First-principles data

compound & symmetry & case & theory & result \\
\hline
Ta2CoRh & P4/mmm & - & r²SCAN & ε$_2$^inter(0.5 eV) 63; ε$_2$^inter(0.75 eV) 44; ε$_2$^inter(1 eV) 37; ε$_2$^inter(1.25 eV) 33; ε$_2$^inter(1.5 eV) 27; ε$_2$^inter(2 eV) 22 \\
silver titanate (Ag$_2$TiO$_3$) & C2/c & holes in the valence band & r²SCAN + SOC & S (900 K, doping 1e+18 cm⁻³) 817 μV/K; S (900 K, doping 1e+19 cm⁻³) 625 μV/K; S (900 K, doping 1e+20 cm⁻³) 427 μV/K; S (900 K, doping 1e+21 cm⁻³) 229 μV/K \\